Computed values

We ran r2SCAN meta-GGA on SrPd2PtAs (P4/nmm) and found that its interband ε2 (3 eV) is 13 and its interband ε2 (5 eV) is 5.1.
We ran r2SCAN+rVV10 on BiPtTe (#156) and found that its interband ε2 (3 eV) is 12 and its interband ε2 (5 eV) is 6.9.